DFT results

| Formula | Space group | Case | Functional | Remark | Result |
|---|---|---|---|---|---|
| Sr3In2Sn2 | Immm | - | r²SCAN | - | N(EF) with SOC 0.27 per eV per atom |
| monoclinic Cr3Ca8N8 | No. 12 | - | HSE | - | calculated Eg (one spin channel) 2.72 eV |
| orthorhombic Sc4B3C4 | No. 65 | - | r²SCAN | - | calculated band gap Eg 0.00 eV |
| CaScZrIr2 | I-4m2 | - | r²SCAN | - | heat of formation -0.78 eV/atom |
| rhombohedral CoPbC2O6 | No. 166 | - | r²SCAN | - | average volume per atom 11.6 Å3/atom |
| orthorhombic CdSr2P2 | No. 36 | carriers: both | HSE | - | effective mass m* of electrons along the axis of smallest mass from the HSE06 hybrid functional 0.18 m_e; largest principal electron effective mass (HSE06) 0.23 m_e; density of states effective mass for electrons mde with the HSE06 hybrid functional 0.19 m_e; assured m*_DOS,e (HSE06) 0.19 m_e; electron Fermi-surface complexity factor calculated with the HSE06 hybrid functional 0.9; assured Nv*K* for electrons (HSE06) 0.9 |
| triclinic Mo3MgS4 (010) | No. 2 | outermost layer S, subsurface S and Mg | r²SCAN | - | S surface-atom displacement along the outward normal, referenced to the slab center 0.10 angstrom |
| K3YPu2S6 | C2/m | - | r2SCAN+rVV10 shifted to the HSE06 gap | - | static refractive index n(0) 2.13; electronic dielectric constant 4.53; refractive index at 589 nm 2.23; birefringence in the long-wavelength limit 0.184; birefringence at 589 nm 0.252; threshold energy for direct absorption of 1 per micrometer 2.69 eV |
| ZnNiAu2O6 | C2/c | - | HSE | - | maximum absolute site-projected moment within Ni spheres 1.34 μ_B; maximum absolute site-projected moment within O spheres 0.42 μ_B |
| rhombohedral CoCeF6 | No. 166 | - | r2SCAN+U | - | calculated band gap Eg 1.08 eV |
| Li2Fe3SbO8 | P63mc | - | r2SCAN+U | - | average volume per atom 10.5 Å3/atom |
| monoclinic Cu2C5NH4SBr | No. 7 | - | r²SCAN | - | frequency of the most intense Raman mode 1032 1/cm; strongest Raman peak area as % of total spectral area 18; Raman efficiency of the strongest peak 700 ×10⁻⁹ per cm per sr; Raman scattering efficiency dS/dΩ summed over all modes 3900 ×10⁻⁹ per cm per sr; average electronic permittivity εel 4.32 |
| monoclinic Cs5S2F | No. 15 | - | r2SCAN+rVV10 | - | average Bader volume of Cs 37.8 Å^3; average Bader volume of S 42.9 Å^3; average Bader volume of F 16.8 Å^3 |
| monoclinic TaS4 | No. 15 | at 600 K | r2SCAN+rVV10 | - | median heat-carrier MFP 28 nm; κ-weighted median phonon speed 3.1 km/s; median lifetime of heat-carrying phonons 9.0 ps |
| hexagonal Zr4C2TeSe (10-10) | No. 187 | outermost layer Te (out of Zr2Te), subsurface 2 Zr (out of Zr2Se) and 2 C | r²SCAN | - | E_vac − EF 3.67 eV |
| trigonal TiScSbO6 (10-12) | No. 163 | outermost layer 2 O, subsurface 2 O and TiSb | r²SCAN | - | occupied surface-state energy relative to the VBM 0.32 eV; mean tensile surface stress (τ11 + τ22)/2 0.9 N/m |
| Y3In | P63/mmc | - | r²SCAN | - | L* 75; CIELAB red-green coordinate a* 1; CIELAB b* 6; chroma in the CIE L*a*b* colour space 6 |
| orthorhombic Hf3CTe | No. 63 | - | r²SCAN | - | zz component of the C electric-field-gradient tensor in its principal axis system -0.72 ×10²¹ V/m²; asymmetry parameter of the electric field gradient at C 0.06; zz component of the Te electric-field-gradient tensor in its principal axis system -14.4 ×10²¹ V/m²; asymmetry parameter of the electric field gradient at Te 0.33 |
| monoclinic SbXe2F9 | No. 9 | - | r2SCAN+rVV10 shifted to the HSE06 gap | - | threshold energy for direct absorption of 1 per micrometer 4.11 eV; calculated offset of the absorption onset above the band gap 0.17 eV; threshold energy for direct absorption of 10 per micrometer 4.39 eV; α at 589 nm (direct transitions only) 0.00 per μm; maximum theoretical PV efficiency for a 0.5-micrometer-thick absorber (direct absorption only) 0.0 % |
| monoclinic Co2V2O11Se2 | No. 11 | - | r2SCAN+U | - | pressure derivative of the band gap -51.9 meV/GPa; calculated volumetric deformation potential of the energy gap 3.10 eV; calculated volume deformation potential of the minimum direct band gap 3.16 eV; slope of ln(magnetic moment) vs. ln(volume) 0.00; bulk modulus B 59.8 GPa |
| CdZnSi2P4 | I-4 | at 300 K | r²SCAN | - | frequency at which the normalised accumulated lattice thermal conductivity reaches 50% 42 1/cm; frequency at which the normalised accumulated lattice thermal conductivity reaches 90% 97 1/cm |
| triclinic VCrCoCaSe6 | No. 2 | - | r²SCAN | the magnetic order is undecided | maximum local magnetic moment 2.87 μ_B; Js 0.22 T; magnitude of the spin polarization at the Fermi level 33 %; E(lowest non-FM order) − E(FM) 0.0 meV per magnetic atom |
| orthorhombic Ga2RhMg3 | No. 71 | - | HSE | doubtful: it relaxed to a cell whose proportions differ from the given one's by over 8% | lowest ω_opt(Γ) (< 0 if imaginary) 72.76 1/cm |
| C8H16N4S2 | P-1 | - | r2SCAN + SOC | - | r²SCAN energy gap with spin-orbit interaction 1.62 eV |
| trigonal ZnCd2S2Te | No. 156 | - | GGA-PBEsol | - | Voigt–Reuss–Hill shear modulus 17.45 GPa; E_VRH 47.30 GPa; stiffness matrix element C11 77.76 GPa; stiffness matrix element C12 40.12 GPa; stiffness matrix element C13 39.05 GPa; stiffness matrix element C33 101.4 GPa |
| tetragonal PtRuTa2 | No. 123 | - | r²SCAN | - | bare plasma frequency ωpl 6.97 eV; Fermi velocity vF (rms) 6.45 ×10⁵ m/s; product of electrical resistivity ρ and carrier mean free path λ 6.83 ×10⁻¹⁶ Ω m²; plasma frequency along the direction where it is lowest 6.89 eV; highest plasma frequency ωp in any direction 7.12 eV; figure of merit ρλ along the optimal transport axis 6.75 ×10⁻¹⁶ Ω m² |
| trigonal Pt2SSe2Te | No. 156 | - | BEEF-vdW | - | lowest ω_opt(Γ) (< 0 if imaginary) 15.70 1/cm |
| FeRuIrSi | F-43m | - | r²SCAN | - | bare plasma frequency ωpl 4.15 eV; Fermi velocity vF (rms) 3.87 ×10⁵ m/s; product of electrical resistivity ρ and carrier mean free path λ 16.7 ×10⁻¹⁶ Ω m²; spin polarization of the current 66 % |
| orthorhombic ZnAu2Sr2Si5 | No. 38 | +1% uniaxial strain along [100] | GGA-PBEsol | - | lowest ω_opt(Γ) (< 0 if imaginary) 69.91 1/cm |
| tetragonal BiFe2O | No. 141 | - | r²SCAN | - | total magnetic moment per atom 0.00 Bohr magnetons per atom |
| trigonal Zn2BeCdS4 | No. 156 | - | r²SCAN | - | lowest ω_opt(Γ) (< 0 if imaginary) 43.84 1/cm |
| triclinic C10H14MnN8O2 | No. 2 | - | r2SCAN+rVV10 | - | zz component of the Mn electric-field-gradient tensor in its principal axis system -1.65 ×10²¹ V/m²; asymmetry parameter of the electric field gradient at Mn 0.58; magnitude of the Mn quadrupole coupling constant 13.1 MHz; highest pure quadrupole resonance frequency of manganese 3.72 MHz; zz component of the O electric-field-gradient tensor in its principal axis system -12.0 ×10²¹ V/m²; asymmetry parameter of the electric field gradient at O 0.69 |